We ran HSE06 hybrid DFT on NbAl3 (P63/mmc) and found that its cell volume (8 atoms) is 126.2 Å³.